Calculated properties

## Li2NiSnP2O8 (P2_1/m, monoclinic), 119Sn Mössbauer spectrum
DFT-r2SCAN results
Sn IS vs. CaSnO3 or SnO2: 3.94 mm/s
quadrupole splitting (QS) at the Sn site: -0.36 mm/s
V_zz(Sn): 3.95 ×10²¹ V/m²
asymmetry parameter of the electric field gradient at Sn: 0.77

## Pt5Zr3 (P4/mmm, tetragonal)
DFT-r2SCAN results
DOS(E_F): 0.38 per eV per atom

## C10H10N2S6Zn (C2/c, monoclinic)
r2SCAN+rVV10 results
energy above the convex hull: 187 meV atom⁻¹
cohesive energy E_c: 4.55 eV atom⁻¹
theoretical density: 1.77 g cm⁻³

## CaCrAl11 (C2/m)
DFT-r2SCAN results
modulus of rigidity (G): 49.2 GPa
Young modulus: 122 GPa
Poisson's ratio ν: 0.24
theoretical density: 2.91 g cm⁻³
bulk modulus under hydrostatic loading: 78.9 GPa
universal anisotropic index: 0.18

## Al2Cu2TeS3 (C2, monoclinic)
DFT-r2SCAN results
K/μ: 2.22
longitudinal wave speed c_L: 5.45 km/s
shear wave velocity: 2.89 km/s
Debye velocity: 3.23 km/s
θ_D: 352 K
κ_ph,min: 0.84 W/mK

## Mo2CrTlO8 (P-3m1, trigonal)
r2SCAN+U results
m_h* (ab plane): 3.9 m₀

## germanium disulfide (GeS2) (Ibam, orthorhombic), P-on-S substitution
the study of a defect (r2SCAN+rVV10, along one configuration coordinate) results
width of the acceptor-related luminescence band at room temperature: 0.33 eV
defect Huang-Rhys factor S: 8.5

## Co6Mn5Sb (Immm, orthorhombic)
DFT-r2SCAN results
spontaneous magnetization: 1.77 T
spin polarization of the density of states at the Fermi level: 100 %